Computed values

Crystal	Space group	Theory	Result
orthorhombic antiperovskite Sr3SiO	-	DFT-r2SCAN	unit cell volume (20 atoms) 515.6 Å³; volume per atom 25.78 Å³
V5Ge3	I4/mcm, tetragonal	DFT-PBEsol	unit cell volume (32 atoms) 428.7 Å³
TlPb2MnCl8	P2/m	r2SCAN+U+rVV10	unit cell volume 342.1 Å³; number of atoms in the cell 12; volume per atom 28.51 Å³
ScAlSb2	P6_3mc, hexagonal	rev-vdW-DF2	unit cell volume (Z = 2) 223.3 Å³
EuZnSi	P63/mmc	DFT-PBEsol	unit cell volume (Z = 2) 124.2 Å³
ZrTe	P4/nmm, tetragonal	PET-MAD-S 1.6+D3(BJ) (machine-learned potential)	unit cell volume (Z = 2) 101.3 Å³; volume per atom 25.32 Å³
Nb15Cr	Cmmm, orthorhombic	MACE-MPA-0 (machine-learned potential)	unit cell volume (32 atoms) 568.6 Å³
CaHfO3	R3c, rhombohedral	DFT-r2SCAN	unit cell volume (hexagonal axes, 30 atoms) 390.2 Å³
Cu2ZrSiO6	R3, rhombohedral	MACE-MPA-0 (machine-learned potential)	unit cell volume (hexagonal axes) 330.0 Å³; number of atoms in the cell 30; volume per atom 11.00 Å³
Be11C4N2	P-4m2, tetragonal	DFT-r2SCAN	unit cell volume 115.3 Å³; number of formula units Z 1
Cr3O8	P2_1/c, monoclinic	r2SCAN+U	unit cell volume 307.1 Å³; number of atoms in the cell 22; volume per atom 13.96 Å³
Mg3Zn3Se5Te	P3m1, trigonal	DFT-PBEsol	unit cell volume (Z = 1) 302.2 Å³
ZrAgGa	P-62m	DFT-r2SCAN	unit cell volume 166.5 Å³; number of formula units Z 3
Ga3PAs2	Pm	DFT-PBEsol	unit cell volume 261.1 Å³; number of atoms in the cell 12
AgPuTiS4	Imma, orthorhombic	DFT-r2SCAN	unit cell volume (28 atoms) 627.2 Å³
NiVSbO6	P-31c, trigonal	r2SCAN+U	unit cell volume (Z = 2) 191.9 Å³